Simulation summary

Task: estimate the PBEsol result for LiNbF6 [Fm-3m] (remark: doubtful: two programs disagree under PBEsol).
Answer: lowest optical phonon at the zone centre (negative if imaginary) -26.62 cm⁻¹

Q: What does r²SCAN+U give for orthorhombic Sc₂CrSbO₈ [Cmmm]?
A: The mean spins with what they induce (Cr) is 1 μB.

Q: What does r²SCAN with HSE06 band edges give for a vacancy on the oxygen sublattice in monoclinic HfTiO₄ [P2/c] (on the 4g position, fractional coordinates 0.24, 0.08, 0.59) (remark: further charges may be stable)?
A: The transition level above valence band (+2/+1) is 3.73 eV, the transition level below conduction band (+2/+1) is 1.09 eV, the transition level above valence band (+1/0) is 4.04 eV and the transition level below conduction band (+1/0) is 0.79 eV.

Q: What does HSE06 give for rhombohedral HgCd₃Cl₈ [R3̄m]?
A: The theoretical band gap is 3.78 eV.

Task: estimate the MN15-L result for tetragonal BeHgPbSe₄ [I4̄].
Answer: electron effective mass 0.10 m_e

Q: What does r²SCAN+rVV10 with HSE06 band edges give for an interstitial hydrogen atom in orthorhombic Ca₃In₂As₄ [Pnnm]?
A: The transition level above valence band (+1/-1) is 0.58 eV and the transition level below conduction band (+1/-1) is 0.29 eV.

Task: estimate the r²SCAN result for orthorhombic Na₂CaCl₄ [Cmmm].
Answer: formation energy -2.36 eV/atom

Task: estimate the r²SCAN result for monoclinic Ga₂Se₂S [Cc].
Answer: bulk over shear modulus 1.51, longitudinal sound speed 3.77 km/s, transverse sound speed 2.24 km/s, mean sound speed 2.48 km/s, Debye temperature 254 K and minimum lattice thermal conductivity 0.55 W/(m K)

Q: What does r²SCAN give for orthorhombic ZrMo₂N₄ [Pca2₁] (spin-paired calculation)?
A: The density is 7.06 g/cm³ and the cohesive energy is 6.22 eV/atom.

Task: estimate the r²SCAN result for the (100) surface plane of orthorhombic CaSc₂O₄ [Pnma].
Answer: surface energy 1.33 J/m2

Q: What does r²SCAN give for tetragonal Be₂SnGeP₄ [I4̄]?
A: The density is 3.70 g/cm³, the energy above competing phases is 14 meV/atom and the cohesive energy is 3.84 eV/atom.

Q: What does LDA give for cubic CrCo₂Ge [Fm3̄m]?
A: The density of states within about 0.2 eV of the Fermi level is 0.731 states/eV per atom, the mean Fermi velocity is 1.694 10⁵ m/s, the spin polarisation near the Fermi level is 76.77 %, the largest spin moment on one atom is 1.903 μB, the magnetocrystalline anisotropy (positive for an easy axis) is 0.000 meV/atom and the magnetocrystalline anisotropy per volume (positive for an easy axis) is 0.000 MJ/m³.

Task: estimate the r²SCAN result for cubic TiVMoPt [F4̄3m].
Answer: theoretical band gap 0.00 eV

Task: estimate the r²SCAN result for hexagonal Gd₃RhAu₂In₃ [P6̄2m].
Answer: nearest neighbours (Rh–In) 2.76 Å, nearest neighbours (Au–In) 2.95 Å and nearest neighbours (Gd–Au) 3.07 Å

Q: What does SOGGA give for a neutral Zr vacancy (6-fold site) in Hf2Zr3N4 [P-3m1] (36-atom cell, from the pure elements) (remark: doubtful: it includes the strain energy of another functional's geometry)?
A: The formation energy is 3.13 eV.

Task: estimate the HSE06 result for a sulfur substitutional on antimony (site 5 of 5) in triclinic In₇P₂Sb₅ [P1] (1 in every 10 substituted).
Answer: theoretical gap between filled and empty levels 0.000 eV

Q: What does r²SCAN give for YPd2Ge2 [I4/mmm]?
A: The density of states within about 0.2 eV of the Fermi level is 0.477 states/eV per atom.

Q: What does PBEsol+D3(BJ) give for trigonal GeSe₂ [P3₁21]?
A: The volume is 24.3 Å³/atom.

Task: estimate the r²SCAN result for cubic Cu₃HfSe₄ [P4̄3m].
Answer: interband ε2 (0.5 eV) 11, interband ε2 (0.75 eV) 3.8, interband ε2 (1 eV) 2.5, interband ε2 (1.25 eV) 2.4, interband ε2 (1.5 eV) 1.3 and interband ε2 (2 eV) 1.4

Task: estimate the rSCAN result for tetragonal NbRhIr₂ [P4/mmm].
Answer: formation energy -0.66 eV/atom

Task: estimate the r²SCAN result for monoclinic Ni₂InSeS₂ [Cc].
Answer: electrons per atom (filled shells, Ni 3d) 8.6, band centre from the valence band top (filled shells, Ni 3d) -2.30 eV, electrons per atom (filled shells, In 5s) 1.0, band centre from the valence band top (filled shells, In 5s) -6.98 eV, electrons per atom (filled shells, In 5p) 1.6 and electrons per atom (filled shells, Se 4p) 4.6

Q: What does r²SCAN+SOC give for hexagonal W₂N [P6₃/mmc] (+4.5% (101̄0) biaxial strain, out-of-plane dimension fixed)?
A: The density of states within about 0.2 eV of the Fermi level is 0.545 states/eV per atom, the energy relative to the unstrained cell is 117.2 meV/atom and the mean in-plane stress, positive in tension is 30.69 GPa.

Q: What does PET-OMat-S (machine-learned potential) give for cubic Pd₇Cd [Fm3̄m] ((110) biaxial strain, ε = -1.2%)?
A: The energy relative to the unstrained cell is 3.036 meV/atom and the mean in-plane stress, positive in tension is -2.547 GPa.

Q: What does r²SCAN give for monoclinic NaAu(IO₃)₄ [P2₁/c]?
A: The formation energy is -0.44 eV/atom.